When SmLa2O4Br in P4/mmm, #123 is calculated with r2SCAN, the formation energy is -3.4 eV per atom.
We ran r2SCAN on MoNi6Rh in Fmmm, #69 and found that its formation energy is 0.0 eV per atom.
We ran r2SCAN on SrMgFe2 in I4/mmm, #139 and found that its formation energy is 0.1 eV per atom.
When PdTa12Mo11O48 in Fmm2, #42 is calculated with r²SCAN+U, the formation energy is -2.6 eV per atom.
When Sc14ZrAl in Amm2 is calculated with r2SCAN, the formation energy is 0.0 eV per atom.
We ran r²SCAN+U on Mn2V4O9 in C2/c, #15 and found that its formation energy is -2.4 eV per atom.
We ran r2SCAN on YScSi in P4/nmm, #129 and found that its formation energy is -0.7 eV per atom.
We ran r²SCAN+U+rVV10 on In3Cr2Cl9 in P63/mmc, #194 and found that its formation energy is -1.2 eV per atom.
We ran r2SCAN on ThPb in Fm-3m, #225 and found that its formation energy is -0.5 eV per atom.
We ran r2SCAN on SrMg6Ga4 in P-6m2 and found that its formation energy is -0.2 eV per atom.
We ran r2SCAN on Ni5Pt3 in P2/m, #10 and found that its formation energy is -0.1 eV per atom.
We ran PET-OMat-S (machine-learned potential) on Mg2Be2S3Te in Pmmm, #47 and found that its formation energy is -0.7 eV per atom.